Computed values

compound, space group, method, result
SnPbSTe, R3m, rev-vdW-DF2, "unit cell volume (hexagonal axes, Z = 3) 349.0 Å³"
Sc2InGaN4, P2/m, N12, unit cell volume (8 atoms) 87.56 Å³